First-principles data

Task: estimate the r2SCAN+rVV10 result for Zr2CuSb3 [P21/m].
Answer: cell volume V 267.2 Å³ and number of atoms in the cell 12

Q: What does DFT (r2SCAN) give for ScAg2Sn [P4/mmm]?
A: The unit cell volume (Z = 1) is 79.52 Å³.

Q: What does WC give for cubic niobium carbide?
A: The conventional cell volume is 88.59 Å³ and the number of atoms in the cell is 8.

Task: estimate the GFN1-xTB (tight binding) result for Sn3Ge3Si4 [Cm].
Answer: cell volume V 512.6 Å³ and number of atoms in the cell 20

Task: estimate the BEEF-vdW result for AgInZn [#156].
Answer: unit cell volume (3 atoms) 62.33 Å³

Q: What does DFT-PBE give for ordered Si0.5Ge2.5N4 [#6]?
A: The unit-cell volume is 173.0 Å³, the number of atoms in the cell is 14 and the volume per atom is 12.36 Å³.

Task: estimate the hybrid DFT (HSE06) result for AuPt2Zn [#123].
Answer: unit cell volume 61.61 Å³, number of formula units Z 1 and volume per atom 15.40 Å³

Q: What does r2SCAN+D3(BJ)-ATM give for ClCsF2 [#58]?
A: The unit cell volume is 205.7 Å³ and the number of formula units Z is 2.

Q: What does DFT (LDA) give for CdSSe3Te2Zn5 [#8]?
A: The unit cell volume is 571.1 Å³, the number of formula units Z is 2 and the volume per atom is 23.80 Å³.

Q: What does DFT (r2SCAN) give for In2LuN4Sc [#8]?
A: The volume of the conventional unit cell (Z = 2) is 201.6 Å³.

Task: estimate the DFT-PBEsol result for Hf4CF3 [Pm-3m].
Answer: unit cell volume (8 atoms) 106.1 Å³

Task: estimate the rev-vdW-DF2 result for S5Se3 [#8].
Answer: unit cell volume (Z = 2) 354.1 Å³

Q: What does rev-vdW-DF2 give for SnPt2S2Se4 [Cm]?
A: The cell volume V is 392.0 Å³ and the number of formula units Z is 2.

Q: What does r2SCAN+U+rVV10 give for CrCs2I6Tl [#225]?
A: The unit-cell volume (Z = 4) is 1714 Å³.

Task: estimate the DFT (r2SCAN) result for hexagonal Si5Y3.
Answer: conventional cell volume (Z = 1) 158.8 Å³

Task: estimate the SCAN result for alpha-Ti [P63/mmc].
Answer: unit-cell volume (2 atoms) 34.36 Å³

Task: estimate the DFT (r2SCAN) result for Zr6ZnS2 [Pnnm].
Answer: conventional cell volume 701.6 Å³ and number of formula units Z 4

Task: estimate the r2SCAN+D3(BJ) result for VTe2H [R3m].
Answer: volume of the unit cell (hexagonal axes, Z = 3) 222.5 Å³

Task: estimate the vdW-DF-C09 result for O2PbSn [#129].
Answer: unit cell volume 152.4 Å³ and number of formula units Z 2

Q: What does DFT-PBE give for Li2Mn3NbO8 [#12]?
A: The unit-cell volume is 309.6 Å³ and the number of atoms in the cell is 28.

Q: What does r2SCANh give for MoO40Sn4Ti15 [#1]?
A: The volume of the conventional unit cell (Z = 1) is 643.8 Å³ and the volume per atom is 10.73 Å³.

Task: estimate the DFT (r2SCAN) result for F5LiTh [#88].
Answer: unit cell volume 1506 Å³ and number of formula units Z 16

Q: What does DFT-PBE give for HfO4Sn [#113]?
A: The cell volume V (12 atoms) is 153.0 Å³.

Task: estimate the DFT (r2SCAN) result for LiRu3 [#164].
Answer: unit cell volume 112.4 Å³, number of formula units Z 2 and volume per atom 14.05 Å³

Q: What does DFT (LDA) give for BaMgSeS [Pmm2]?
A: The unit-cell volume is 205.5 Å³ and the number of formula units Z is 2.

Q: What does r2SCAN+SOC give for BaSiF6 (barium hexafluorosilicate) [#166]?
A: The unit cell volume (hexagonal axes, 24 atoms) is 313.2 Å³ and the volume per atom is 13.05 Å³.

Q: What does DFT (LDA) give for TaN [Pm-3m]?
A: The unit cell volume is 73.42 Å³ and the number of atoms in the cell is 6.

Task: estimate the r2SCAN+rVV10 result for C7H6N2O2S [#33].
Answer: cell volume V (72 atoms) 783.4 Å³

Task: estimate the hybrid DFT (HSE06) result for Cu2HfPt [#123].
Answer: conventional cell volume (4 atoms) 61.54 Å³ and volume per atom 15.39 Å³

Task: estimate the r2SCAN+rVV10 result for Po2Ru [#60].
Answer: unit cell volume 308.2 Å³ and number of formula units Z 4

Q: What does DFT-PBEsol give for BrFr2I3Tl2 [#6]?
A: The volume of the unit cell is 377.0 Å³ and the number of atoms in the cell is 8.

Task: estimate the DFT (r2SCAN) result for Al4CoScSi [#123].
Answer: volume of the unit cell (Z = 1) 108.1 Å³